First-principles data

| formula | symmetry | case | method | result |
|---|---|---|---|---|
| Ag2ZnSiSSe3 | Cm | - | DFT-r2SCAN | E<sub>f</sub> -0.5 eV atom⁻¹ |
| La2MgSnC | P4/mmm | - | DFT-r2SCAN | calculated band gap in the presence of spin-orbit coupling 0.00 eV |
| Zn2SeS | P-4m2 | - | B1WC | calculated bandgap energy 2.6 eV |
| C11H17CoNO7S2 | C2/c | - | r2SCAN+rVV10 | calculated bandgap energy 1.6 eV |
| NaPbIrH6 | F-43m | - | SevenNet-0 (machine-learned potential) | elastic stiffness c11 58.85 GPa; elastic stiffness c12 32.50 GPa; elastic stiffness c44 -0.45 GPa |
| Ga<sub>2</sub>Te<sub>3</sub> | Cc | at 300 K | r2SCAN+rVV10 | phonon frequency at 50% of cumulative κ<sub>lat</sub> (grain size 100 nm) 37 1/cm; phonon frequency at 90% of cumulative κ<sub>lat</sub> (grain size 100 nm) 74 1/cm |
| C<sub>7</sub>H<sub>6</sub>N<sub>2</sub> | P2<sub>1</sub> | at 1 GPa | rVV10 | calculated smallest valence-to-conduction band gap at the same k-point 3.288 eV |
| MoBrCl<sub>3</sub> | P-1 | - | r2SCAN+U+rVV10 | molybdenum electric field gradient (V<sub>zz</sub>) 14.6 ×10²¹ V/m²; η of the EFG at Mo 0.41; absolute value of eQV_zz/h at the molybdenum nucleus 7.78 MHz; highest nuclear quadrupole resonance frequency of molybdenum 2.26 MHz; bromine electric field gradient (V<sub>zz</sub>) -32.7 ×10²¹ V/m²; η of the EFG at Br 0.26 |